* Ag1 Mg8 Pt2 (C2/m, no. 12): r²SCAN density of electronic states at εF 0.33 per eV per atom
* Sc2Cu4As5 (I4/mmm): r²SCAN density of electronic states at εF 0.33 per eV per atom
* La3 Rh7 Sn2 (R-3m, no. 166): r²SCAN density of electronic states at εF 0.99 per eV per atom
* Ni2 Pd1 Pt1 (Pmmm, no. 47): r²SCAN density of electronic states at εF 1.20 per eV per atom
* Si1 Zr2 (I4/mcm, no. 140): r²SCAN density of electronic states at εF 0.44 per eV per atom
* Pt9 Sb1 Si2 (P4/mmm, no. 123): r²SCAN density of electronic states at εF 0.49 per eV per atom
* Ag1 Sb1 Sr2 (Amm2, no. 38): r²SCAN+rVV10 density of electronic states at εF 0.13 per eV per atom
* Ni3Cu3In2 (Pmmm): r²SCAN density of electronic states at εF 0.34 per eV per atom
* Be2 H8 Na1 Pu1 (P-3, no. 147): r²SCAN density of electronic states at εF 0.031 per eV per atom
* La6Ru3Te (P21/m): r²SCAN density of electronic states at εF 0.49 per eV per atom
* Al5 Au3 Y2 (Cmc2_1, no. 36): r²SCAN density of electronic states at εF 0.29 per eV per atom
* Ca2 Co3 Ge5 (C2/c, no. 15): r²SCAN density of electronic states at εF 0.34 per eV per atom
* Y2Zn2Sn (P4/mbm): r²SCAN density of electronic states at εF 0.31 per eV per atom
* Au5 Cr1 (Cmmm, no. 65): r²SCAN density of electronic states at εF 0.25 per eV per atom
* Bi2 Ni1 O8 U1 (Cmmm, no. 65): r²SCAN+U density of electronic states at εF 0.15 per eV per atom
* Co4 Mg1 Zn8 (I4/mmm, no. 139): r²SCAN density of electronic states at εF 0.29 per eV per atom
* Pd2 Pt8 V1 (C2/m, no. 12): r²SCAN density of electronic states at εF 1.17 per eV per atom
* Mg14FeSn (Amm2): r²SCAN density of electronic states at εF 0.39 per eV per atom
* Ag6 Pd1 Pt2 (C2/m, no. 12): r²SCAN density of electronic states at εF 0.33 per eV per atom
* Pt1 Y2 Zn1 (P2_1/m, no. 11): r²SCAN density of electronic states at εF 0.74 per eV per atom
* Ag1 Ga3 Zr3 (C2/m, no. 12): r²SCAN density of electronic states at εF 0.56 per eV per atom
* Ba12 P2 Sb5 (C2/m, no. 12): r²SCAN+rVV10 density of electronic states at εF 0.17 per eV per atom
* Mn2Si (I4/mmm): r²SCAN density of electronic states at εF 0.30 per eV per atom
* Cr1 Ni3 Pt1 (C2/m, no. 12): r²SCAN density of electronic states at εF 0.97 per eV per atom